DFT results

AsBaFMg (P4/nmm), conduction electrons by HSE06+SOC -> highest power factor over relaxation time (with a coefficient of at least 100 microvolt per K, 900 K) 16 ×10¹⁰ W/(m K² s)
anti-bixbyite N2Zn3, conduction electrons by r2SCAN+SOC (remark: The undoped crystal's own electrons and holes change the coefficient by 10 μV/K or more up to 10¹⁸ per cm³ at 600 K and up to 10¹⁹ at 900 K, and the second set's often at heavier doping and lower temperature too. Those values hang on the gap, and on giving electrons and holes the same relaxation time. r2SCAN usually makes a gap too narrow. HSE06 gives these bands a gap of 0.93 eV) -> highest power factor over relaxation time (with a coefficient of at least 100 microvolt per K, 300 K) 0.54 ×10¹⁰ W/(m K² s), highest power factor over relaxation time (with a coefficient of at least 100 microvolt per K, 600 K) 1.5 ×10¹⁰ W/(m K² s)
magnesium carbide (MgC2) (P4_2/mnm), conduction electrons by r2SCAN+SOC -> highest power factor over relaxation time (300 K) 3.5 ×10¹⁰ W/(m K² s), highest power factor over relaxation time (600 K) 9.8 ×10¹⁰ W/(m K² s), highest power factor over relaxation time (900 K) 18 ×10¹⁰ W/(m K² s)
potassium strontium chromium oxide (K2SrCr2O8) (R-3m), hole-type charge carriers by HSE06+SOC -> highest power factor over relaxation time (300 K) 9.5 ×10¹⁰ W/(m K² s), highest power factor over relaxation time (600 K) 20 ×10¹⁰ W/(m K² s), highest power factor over relaxation time (900 K) 23 ×10¹⁰ W/(m K² s)
NbO2 (C2/m), holes by HSE06+SOC -> highest power factor over relaxation time (300 K) 10 ×10¹⁰ W/(m K² s), highest power factor over relaxation time (600 K) 17 ×10¹⁰ W/(m K² s), highest power factor over relaxation time (900 K) 15 ×10¹⁰ W/(m K² s)
GeHg2P4Si (I-4), hole-type charge carriers by r2SCAN+SOC (remark: The undoped crystal's own electrons and holes change the coefficient by 10 μV/K or more up to 10¹⁸ per cm³ at 900 K, and the second set's often at heavier doping and lower temperature too. Those values hang on the gap, and on giving electrons and holes the same relaxation time. r2SCAN usually makes a gap too narrow. HSE06 gives these bands a gap of 1.43 eV) -> highest power factor over relaxation time (300 K) 13 ×10¹⁰ W/(m K² s), highest power factor over relaxation time (600 K) 40 ×10¹⁰ W/(m K² s), highest power factor over relaxation time (900 K) 66 ×10¹⁰ W/(m K² s)
AsBe2P3Si2 (C2), conduction electrons by HSE06+SOC -> highest power factor over relaxation time (with a coefficient of at least 100 microvolt per K, 300 K) 5.3 ×10¹⁰ W/(m K² s), highest power factor over relaxation time (with a coefficient of at least 100 microvolt per K, 600 K) 23 ×10¹⁰ W/(m K² s), highest power factor over relaxation time (with a coefficient of at least 100 microvolt per K, 900 K) 52 ×10¹⁰ W/(m K² s)
MgZnSe2 (Pna21), holes by HSE06+SOC -> highest power factor over relaxation time (300 K) 7.0 ×10¹⁰ W/(m K² s), highest power factor over relaxation time (600 K) 19 ×10¹⁰ W/(m K² s), highest power factor over relaxation time (900 K) 32 ×10¹⁰ W/(m K² s)
AgAlS4Si (I-4), conduction electrons by HSE06+SOC -> highest power factor over relaxation time (300 K) 12 ×10¹⁰ W/(m K² s), highest power factor over relaxation time (600 K) 32 ×10¹⁰ W/(m K² s), highest power factor over relaxation time (900 K) 53 ×10¹⁰ W/(m K² s)
AsBBa3O3 (P6_3/mmc), hole-type charge carriers by HSE06+SOC -> highest power factor over relaxation time (300 K) 25 ×10¹⁰ W/(m K² s), highest power factor over relaxation time (600 K) 40 ×10¹⁰ W/(m K² s)
Sb2Se3 (C2/m), conduction electrons by HSE06+SOC -> highest power factor over relaxation time (300 K) 14 ×10¹⁰ W/(m K² s), highest power factor over relaxation time (600 K) 33 ×10¹⁰ W/(m K² s), highest power factor over relaxation time (900 K) 49 ×10¹⁰ W/(m K² s)
bismuth zinc titanium oxide (Bi2ZnTiO6) (Cm), hole-type charge carriers by HSE06+SOC -> highest power factor over relaxation time (300 K) 6.1 ×10¹⁰ W/(m K² s), highest power factor over relaxation time (600 K) 12 ×10¹⁰ W/(m K² s), highest power factor over relaxation time (900 K) 17 ×10¹⁰ W/(m K² s)
BiO6TeY (P-31c), hole-type charge carriers by r2SCAN+SOC -> highest power factor over relaxation time (with a coefficient of at least 100 microvolt per K, 600 K) 10 ×10¹⁰ W/(m K² s)
In2SSe (R3m), conduction electrons by HSE06+SOC -> highest power factor over relaxation time (with a coefficient of at least 100 microvolt per K, 300 K) 10 ×10¹⁰ W/(m K² s)
Ag2CdSSe3Sn (Cm), hole-type charge carriers by r2SCAN+SOC (remark: The undoped crystal's own electrons and holes change the coefficient by 10 μV/K or more up to 10¹⁹ per cm³ at 600 K and up to 10²⁰ at 900 K, and the second set's often at heavier doping and lower temperature too. Those values, of which some even have their sign reversed, hang on the gap, and on giving electrons and holes the same relaxation time. r2SCAN usually makes a gap too narrow. HSE06 gives these bands a gap of 0.81 eV) -> highest power factor over relaxation time (with a coefficient of at least 100 microvolt per K, 300 K) 10 ×10¹⁰ W/(m K² s)
FO4SeY (C2/m), hole-type charge carriers by HSE06+SOC (remark: The holes are so heavy that they may hop rather than move in bands, which the calculation assumes) -> highest power factor over relaxation time (300 K) 11 ×10¹⁰ W/(m K² s), highest power factor over relaxation time (600 K) 11 ×10¹⁰ W/(m K² s), highest power factor over relaxation time (900 K) 12 ×10¹⁰ W/(m K² s)